Computed values

According to r2SCAN+rVV10, Zn2NpI8 (C2/m, no. 12) has a Zn 3d orbital occupancy per atom of 10, a barycentre of the filled part of the Zn 3d band referenced to the valence band edge E_v of -6.49 eV, a Np 6d orbital occupancy per atom of 2.3, a Np 5f orbital occupancy per atom of 4.0, a barycentre of the filled part of the Np 5f band referenced to the valence band edge E_v of -1.25 eV and an I 5p orbital occupancy per atom of 5.3.

At the DFT (r2SCAN) level, Sc3Au4Al7 (C2/m, no. 12) shows a Sc 3d orbital occupancy per atom of 1.9, a centroid of the occupied Sc 3d PDOS (E_F = 0) of -1.90 eV, an Au 5d orbital occupancy per atom of 9.5, a centroid of the occupied Au 5d PDOS (E_F = 0) of -6.00 eV, an Al 3p orbital occupancy per atom of 2.4 and a centroid of the occupied Al 3p PDOS (E_F = 0) of -3.73 eV.

According to DFT (r2SCAN), CoPt5P (P4/mmm, no. 123) has a Co 3d orbital occupancy per atom of 7.5, a centroid of the occupied Co 3d PDOS (E_F = 0) of -2.88 eV, a Pt 5d orbital occupancy per atom of 8.9, a centroid of the occupied Pt 5d PDOS (E_F = 0) of -3.54 eV, a P 3p orbital occupancy per atom of 3.5 and a centroid of the occupied P 3p PDOS (E_F = 0) of -6.27 eV.

At the DFT (r2SCAN) level, CaEuAu2In4 (Amm2, no. 38) shows a Eu 5d orbital occupancy per atom of 1.8, a centroid of the occupied Eu 5d PDOS (E_F = 0) of -3.04 eV, a Eu 4f orbital occupancy per atom of 6.9, a centroid of the occupied Eu 4f PDOS (E_F = 0) of -0.32 eV, an Au 5d orbital occupancy per atom of 9.6 and a centroid of the occupied Au 5d PDOS (E_F = 0) of -5.07 eV.